According to r²SCAN, Ba₂Mg₃Ga (R3̄m, rhombohedral) has a volume of the unit cell (hexagonal axes, 18 atoms) of 559.1 Å³.